According to BEEF-vdW, Rb<sub>2</sub>AuI (rubidium gold iodide) (P4/mmm) has an elastic constant C13 of 4.88 GPa, an elastic constant C33 of 24.28 GPa, an elastic constant C44 of 5.08 GPa, a Poisson's ratio (Hill average) of 0.256, a longitudinal speed of sound in a polycrystal of 2.073 km/s and a transverse speed of sound in a polycrystal of 1.188 km/s.
At the r2SCAN level, Y2Pd5Au5 (C2/m) shows a field gradient Vzz (Y) of 1.79 ×10²¹ V/m² and a field gradient's asymmetry (Y) of 0.00.
At the r2SCAN level, pyrochlore Dy<sub>2</sub>Tc<sub>2</sub>O<sub>7</sub> shows a bulk modulus of 207 GPa.
When In0.25Ga0.75As (alloy, F-43m) is measured, the band gap is 1.18 eV (film, strained on GaAs, optical measurement). At the HSE06 level, InGa3As4 (I-42m) shows a calculated least direct gap of 0.99 eV.